{"compound": "NaIrCl₄", "space_group": "C2/m", "method": "r2SCAN+rVV10", "mean Na Bader volume [Å³]": 9.1, "mean Ir Bader volume [Å³]": 15.3, "mean Cl Bader volume [Å³]": 27.0}
{"compound": "Ta₂CrB₂", "space_group": "P4/mbm", "method": "r2SCAN", "ε1 at 633 nm": 4.0, "ε″(633 nm)": 23}
{"compound": "Pb₂ZrS₄", "space_group": "Pbam", "method": "r2SCAN", "G-modulus [GPa]": 18, "Young's modulus [GPa]": 46}
{"compound": "AgCuCdSiS₄", "space_group": "I4̄", "system": "vacancy on the copper sublattice (V_Cu)", "method": "r2SCAN with HSE06 band edges", "E(0/−1) - E_VBM [eV]": 0.15, "E_CBM - E(0/−1) [eV]": 1.97}
{"compound": "EuPo", "space_group": "Fm3̄m", "method": "r2SCAN+rVV10", "CIELAB lightness L*": 56, "CIE 1976 a* coordinate": 0.00, "b*": -9, "C* (CIELAB color)": 9}
{"compound": "Sc₃Ti₄", "space_group": "P6₃/m", "method": "r2SCAN", "Sc-site Vzz [×10²¹ V/m²]": 3.54, "η of the EFG at Sc": 0.18, "unsigned quadrupole coupling constant (QCC) of Sc [MHz]": 18.9, "highest nuclear quadrupole resonance frequency of scandium [MHz]": 4.03}
{"compound": "rock-salt PaAs(100)/half-Heusler LiAlSi(110)", "method": "r2SCAN+rVV10", "remark": "this method failed a lab check: work of separation", "work of separation per unit area [J m⁻²]": 1.62}
{"compound": "Y2Ni9Ga", "space_group": "Cmmm", "method": "r2SCAN+SOC", "MCA constant [MJ/m³]": 0.12, "magnetocrystalline anisotropy (MCA) [meV per magnetic atom]": 0.042, "total spin magnetisation (μ₀M_spin) [T]": 0.13}
{"compound": "IrN2", "space_group": "P21/c", "method": "r2SCAN", "5d orbital population per Ir atom (occupied states)": 7.0, "centroid of the occupied Ir 5d PDOS (E_VBM = 0) [eV]": -3.63, "2p orbital population per N atom (occupied states)": 3.6, "centroid of the occupied N 2p PDOS (E_VBM = 0) [eV]": -5.80}
{"compound": "Ba4MgIn", "space_group": "P4/mmm", "method": "HSEsol+SOC", "remark": "doubtful", "DOS within ~0.2 eV of EF [states/eV per atom]": 0.661}
{"compound": "Ba₃Ir₃In", "space_group": "Cmcm", "method": "r2SCAN", "CIELAB lightness L*": 73, "CIE 1976 a* coordinate": 1, "b*": 0.00, "C* (CIELAB color)": 1}
{"compound": "BaMg₂NiGa", "space_group": "P4/mmm", "method": "r2SCAN", "Ba 5d PDOS at EF (states/eV/Ba atom)": 0.53, "Ni 3d PDOS at EF (states/eV/Ni atom)": 0.31, "Ga 4s PDOS at EF (states/eV/Ga atom)": 0.012, "Ga 4p PDOS at EF (states/eV/Ga atom)": 0.30}
{"compound": "SrLaAgSe₃", "space_group": "C2/m", "method": "PBEsol+D3(BJ)", "direction-averaged hole mass mh (harmonic mean) [m_0]": 0.378}
{"compound": "I-42d CdSiAs2(101) on I-42d ZnGeAs2(101), fit 2", "method": "r2SCAN+rVV10 with HSE06 band edges", "remark": "not checked against measurements", "ΔEv (film relative to the substrate) [eV]": -0.28, "ΔEc (film relative to the substrate) [eV]": 0.15}
{"compound": "Pm-3m HfIr3(100) on P21/c Co2Al9(001)", "method": "r2SCAN+rVV10", "work of separation per unit area [J m⁻²]": 6.65, "shortest distance across the interface [angstrom]": 2.48, "contact potential across the interface [eV]": 0.99}
{"compound": "Y₄Pd₂Zn", "space_group": "R3̄m", "method": "r2SCAN", "shortest Y–Pd bond length [angstrom]": 2.98, "shortest Y–Zn bond length [angstrom]": 3.05}
{"compound": "Ti₃MoGa", "space_group": "Cmcm", "method": "r2SCAN", "Mo-site Vzz [×10²¹ V/m²]": -3.28, "η of the EFG at Mo": 0.55, "unsigned quadrupole coupling constant (QCC) of Mo [MHz]": 1.74, "highest nuclear quadrupole resonance frequency of molybdenum [MHz]": 0.497, "Ga-site Vzz [×10²¹ V/m²]": 0.57, "η of the EFG at Ga": 0.82}
{"compound": "Cr₂BeB₂", "space_group": "P4/mbm", "method": "r2SCAN", "μ_0M_s [T]": 0.57, "spin polarization ratio at the Fermi level [%]": -97}
{"compound": "beta-Si3N4", "space_group": "P63/m", "system": "interstitial As", "method": "HSE06", "remark": "further charges may be stable", "zero-phonon transition energy for electron capture by the q = +1 defect [eV]": 3.02, "mean energy of the phonons coupled to electron capture by a center of charge +1 [meV]": 66, "luminescence band width at 300 K for capture of an electron by the defect with charge +1 [eV]": 0.73}
{"compound": "Zr₄MnGa₃", "space_group": "Pmm2", "method": "r2SCAN", "mean Zr Bader volume [Å³]": 16.8, "mean Mn Bader volume [Å³]": 20.6, "mean Ga Bader volume [Å³]": 22.0}
{"compound": "ordered Si₀.₅Ge₀.₅", "space_group": "P4̄m2", "method": "r2SCAN-L", "photon energy at which the absorption coefficient reaches 10 μm⁻¹ [eV]": 2.069, "reflectance at 589 nm [%]": 45.12, "refractive index at a wavelength of 589 nm": 5.028, "extinction coefficient k at 589 nm": 0.560, "refractive index at a wavelength of 193 nm": 0.847, "extinction coefficient k at 193 nm": 2.677}
{"compound": "anatase (TiO₂)", "system": "oxygen self-interstitial (Oᵢ), in the growth that favours it most", "method": "r2SCAN with HSE06 band edges", "remark": "further charges may be stable", "formation energy ΔEf with the Fermi level at the center of the bandgap [eV]": 2.52}
{"compound": "CsTmZnSe₃", "space_group": "Cmcm", "system": "interstitial hydrogen (Hᵢ), in the growth that favours it most", "method": "r2SCAN+rVV10 with HSE06 band edges", "formation energy ΔEf with the Fermi level at the center of the bandgap [eV]": 2.13}
{"compound": "CaMg₃GeN₄", "space_group": "Cm", "system": "vacancy on the nitrogen sublattice (V_N), site 2a at 0.73 0 0.33", "method": "r2SCAN with HSE06 band edges", "remark": "further charges may be stable", "zero-phonon transition energy for electron capture by the q = +2 defect [eV]": 2.00, "reorganisation energy λ for electron capture by a centre of charge +2 [eV]": 0.83, "mean energy of the phonons coupled to electron capture by a center of charge +2 [meV]": 47, "lower-bound Huang-Rhys factor for capture of an electron by the defect with charge +2": 17.7, "configuration-coordinate crossing-point barrier for electron capture by the +2 charge state [eV]": 0.41, "PL band maximum ħω_max for radiative capture of a CBM electron in charge state +2 [eV]": 1.17}
{"compound": "Ni₅Rh₂Cu", "space_group": "I4/mmm", "method": "r2SCAN", "ε2^inter(0.5 eV)": 118, "ε2^inter(0.75 eV)": 81, "ε2^inter(1 eV)": 59, "ε2^inter(1.25 eV)": 46, "ε2^inter(1.5 eV)": 35, "ε2^inter(2 eV)": 22}
{"compound": "ScSnF₅", "space_group": "Immm", "method": "HSE06", "theoretical band-gap energy [eV]": 4.22}
{"compound": "FeCoAs", "space_group": "P6̄2m", "method": "r2SCAN", "G-modulus [GPa]": 74, "Young's modulus [GPa]": 193}
{"compound": "Ru₂HfSi", "space_group": "Fm3̄m", "method": "HSE06", "electronic contribution to the dielectric constant": 20.5, "refractive index": 4.53, "birefringence Δn": 0.000, "reflectivity below the band gap": 0.407, "αe [Å³ per formula unit]": 12.0}
{"compound": "X₁-La₂SiO₅(100)/tetragonal Ba₃SiO₅(001)", "method": "r2SCAN+rVV10", "work of separation per unit area [J m⁻²]": 1.30, "shortest distance across the interface [angstrom]": 2.19, "interface dipole [eV]": 1.29}
{"compound": "MgPtSn₂", "space_group": "Cmcm", "method": "r2SCAN", "G-modulus [GPa]": 16.9, "Young's modulus [GPa]": 47.6, "Poisson ratio (ν)": 0.41, "mass per unit volume [g/cm³]": 8.86, "incompressibility K [GPa]": 88.0, "universal anisotropy": 8.9}
{"compound": "Pd4CuGa", "space_group": "Cmmm", "method": "r2SCAN", "G-modulus [GPa]": 56.8, "Young's modulus [GPa]": 154, "Poisson ratio (ν)": 0.35, "mass per unit volume [g/cm³]": 11, "incompressibility K [GPa]": 175, "universal anisotropy": 1.5}
{"compound": "AgMg2InTe4", "space_group": "I-42m", "method": "r2SCAN", "average electronic dielectric constant": 6.70, "average static dielectric constant": 8.9, "average polar phonon energy [meV]": 26, "average phonon energy ⟨ħω⟩ [meV]": 16}